DFT results

Crystal	Symmetry	Method	Remark	Energy relative to the I-4 order [meV/atom]
CsO4Rb2Re	P-42_1m	B1WC	doubtful: it includes the strain energy of another functional's geometry	-2.254